Calculated properties

Formula & Symmetry & Method & Width of the clear window above the lowest plasmon [eV] & Width of the hyperbolic range of photon energy [eV] & Chroma C* & Lightness L* & Redness a* & Yellowness b* \\
\hline
LaTh4N5 & I4/m, tetragonal & DFT (r2SCAN) & 0.00 & 0.00 & 52 & 64 & 21 & 48 \\